DFT results

According to r²SCAN, KCN₄HO₅ [Cc, No. 9] has a DOS effective mass m_d* of the conduction band of 7.5 m_0, a conduction band effective density of states N_c at 300 K of 5.2e+20 cm⁻³, an energy separation between the two lowest conduction bands of 0.00 eV, a m_h of 10 m_0, a hole density-of-states effective mass of 10 m_0 and a N_v at 300 K of 8.3e+20 cm⁻³. According to r2SCAN+rVV10, ErY₃S₆ [R3̄, No. 148] has a DOS effective mass m_d* of the conduction band of 4.6 m_0, a conduction band effective density of states N_c at 300 K of 2.5e+20 cm⁻³, an energy separation between the two lowest conduction bands of 0.00 eV, a m_h of 1.2 m_0, a hole density-of-states effective mass of 1.9 m_0 and a N_v at 300 K of 6.4e+19 cm⁻³. According to r²SCAN, Ba₅Mo₂N₇ [P1̄, No. 2] has a DOS effective mass m_d* of the conduction band of 1.9 m_0, a conduction band effective density of states N_c at 300 K of 6.6e+19 cm⁻³, an energy separation between the two lowest conduction bands of 0.10 eV, a m_h of 13 m_0, a hole density-of-states effective mass of 9.8 m_0 and a N_v at 300 K of 7.7e+20 cm⁻³. At the r2SCAN+U+rVV10 level, FeZrBr7 [Pc] shows a DOS effective mass m_d* of the conduction band of 14 m_0, a conduction band effective density of states N_c at 300 K of 1.3e+21 cm⁻³, a splitting between the lowest CB and the next like-spin CB of 0.00 eV, a m_h of 15 m_0, a hole density-of-states effective mass of 12 m_0 and a N_v at 300 K of 9.8e+20 cm⁻³. According to r2SCAN+U, Ag₂FeScO₄ [P3̄m1, No. 164] has a DOS effective mass m_d* of the conduction band of 9.0 m_0, a conduction band effective density of states N_c at 300 K of 6.8e+20 cm⁻³, a splitting between the lowest CB and the next like-spin CB of 0.00 eV, a m_h of 2.6 m_0, a hole density-of-states effective mass of 5.5 m_0 and a N_v at 300 K of 3.3e+20 cm⁻³. According to r2SCAN+rVV10, RbLi2ScBr6 [R-3] has a DOS effective mass m_d* of the conduction band of 14 m_0, a conduction band effective density of states N_c at 300 K of 1.3e+21 cm⁻³, an energy separation between the two lowest conduction bands of 0.01 eV, a m_h of 2.6 m_0, a hole density-of-states effective mass of 6.3 m_0 and a N_v at 300 K of 3.9e+20 cm⁻³. According to r2SCAN+rVV10, Tl2CeBr2Cl4 [C2/m] has a DOS effective mass m_d* of the conduction band of 39 m_0, a conduction band effective density of states N_c at 300 K of 6e+21 cm⁻³, an energy separation between the two lowest conduction bands of 0.16 eV, a m_h of 2.3 m_0, a hole density-of-states effective mass of 4.5 m_0 and a N_v at 300 K of 2.4e+20 cm⁻³. According to r²SCAN, Li2TaN2F [Pmmn] has a DOS effective mass m_d* of the conduction band of 4.7 m_0, a conduction band effective density of states N_c at 300 K of 2.5e+20 cm⁻³, an energy separation between the two lowest conduction bands of 0.00 eV, a m_h of 0.43 m_0, a hole density-of-states effective mass of 1.1 m_0 and a N_v at 300 K of 3e+19 cm⁻³. According to r2SCAN+U, O′3-type Na₃Co₂SbO₆ has a DOS effective mass m_d* of the conduction band of 0.29 m_0, a conduction band effective density of states N_c at 300 K of 4e+18 cm⁻³, a splitting between the lowest CB and the next like-spin CB of 1.00 eV, a spin splitting between the conduction band edges of 0.13 eV, a m_h of 14 m_0 and a hole density-of-states effective mass of 14 m_0. At the r2SCAN+rVV10 level, Cs₂PbBe₂Se₄ [C2/m, No. 12] shows a DOS effective mass m_d* of the conduction band of 0.68 m_0, a conduction band effective density of states N_c at 300 K of 1.4e+19 cm⁻³, an energy separation between the two lowest conduction bands of 1.06 eV, a m_h of 1.1 m_0, a hole density-of-states effective mass of 2.2 m_0 and a N_v at 300 K of 8.3e+19 cm⁻³. According to r2SCAN+rVV10, Rb₃CaMg₂Br₉ [P3̄m1, No. 164] has a DOS effective mass m_d* of the conduction band of 0.33 m_0, a conduction band effective density of states N_c at 300 K of 4.8e+18 cm⁻³, an energy separation between the two lowest conduction bands of 0.70 eV, a m_h of 1.6 m_0, a hole density-of-states effective mass of 6.2 m_0 and a N_v at 300 K of 3.9e+20 cm⁻³. According to r²SCAN, PrZn3P3 [P63/mmc] has a DOS effective mass m_d* of the conduction band of 1.1 m_0, a conduction band effective density of states N_c at 300 K of 2.9e+19 cm⁻³, an energy separation between the two lowest conduction bands of 0.03 eV, a m_h of 0.44 m_0, a hole density-of-states effective mass of 0.71 m_0 and a N_v at 300 K of 1.5e+19 cm⁻³.